Calculated properties

Calculations on Li3PuS3 in R-3 with r²SCAN yield a size of the spin moment per plutonium atom with spin-orbit interaction included of 4.52 μ_B and a net spin magnetisation including spin-orbit coupling of 4.83 μB per formula unit.

Calculations on Sr2Cu6GaAl in R-3m with r²SCAN yield an EFG Vzz (Al) of -2.31 ×10²¹ V/m², an EFG asymmetry parameter η at the Al site of 0.01, an unsigned quadrupole coupling constant (QCC) of Al of 8.19 MHz and a max. NQR freq. (Al) of 2.46 MHz.

With r²SCAN, we obtain for YIn2Ga in P4/mmm a Fermi-level DOS projected onto Y 4d orbitals (per eV per Y atom) of 0.57, a Fermi-level DOS projected onto In 5s orbitals (per eV per In atom) of 0.089, a Fermi-level DOS projected onto In 5p orbitals (per eV per In atom) of 0.27, a Fermi-level DOS projected onto Ga 4s orbitals (per eV per Ga atom) of 0.13 and a Fermi-level DOS projected onto Ga 4p orbitals (per eV per Ga atom) of 0.30.

Calculations on Rb2CuNbTe4 in Pca21 with HSE06 yield a calculated band gap of 1.79 eV.

Calculations on NaLaHfO4 in P4/nmm with MACE-MPA-0 (machine-learned potential) yield a lowest ω_opt(Γ) (< 0 if imaginary) of -57.76 1/cm.

Calculations on the (101) surface of ScZrTe in P4/nmm (10.9 Å film) with LDA (remark: doubtful: it includes the strain energy of another functional's geometry) yield a surface energy σ of 1.68 J/m².

Calculations on the (112) KSrN4 surface in C2/m with r2SCAN+rVV10 yield a surface energy σ of 0.49 J/m².

With GGA-PBEsol, we obtain for TaWMoSi6 in Fmm2 a lowest ω_opt(Γ) (< 0 if imaginary) of 130.8 1/cm, an electron-phonon coupling strength λ of 0.223 and a mean free path le of conduction electrons at 300 K of 11.62 nm.

With r2SCAN+rVV10, we obtain for Al(100) deposited on LaLuO3(100) a shortest interatomic distance across the interface of 1.79 Å and an interface dipole barrier of 1.59 eV.

With r²SCAN, we obtain for BaNiAl4 in Cmcm a free-carrier plasma energy without interband screening of 4.27 eV, a minimum unscreened plasma energy over polarizations of 2.90 eV, a lowest volume plasmon energy Ep of 12.35 eV, a plasmonic quality factor −ε1/ε2 at 633 nm of 0.21, a solar absorptance αs (opaque) of 36 % and a daylight transmission at 10 nm thickness of 20 %.

With r2SCAN+rVV10, we obtain for HfSeS in P3m1 a stiffness coefficient c11 of 139 GPa, a stiffness coefficient c12 of 26.8 GPa, a stiffness coefficient c13 of 8.5 GPa, a stiffness coefficient c33 of 36.5 GPa, a stiffness coefficient c44 of 10.5 GPa and a stiffness coefficient c14 of -3.1 GPa.

Calculations on substitutional Ge on the P site in orthorhombic silicon diphosphide in Pbam (Wyckoff site 4h, x = 0.11, y = 0.61, z = 0.5) with r2SCAN+rVV10 with HSE06 band edges (remark: further charges may be stable) yield a 300 K emission peak width (FWHM) for capture of a CBM electron by the 0 charge state of 0.30 eV.